DFT results

Au2Ge2La (I4/mmm)
functional: HSE06+D3
Debye temperature θD: 261 K